Calculated properties

Compound & Symmetry & Functional & Bulk modulus [GPa] \\
\hline
La$_2$Pd$_3$Ge$_2$ & C2/m, #12 & DFT-r2SCAN & 97 \\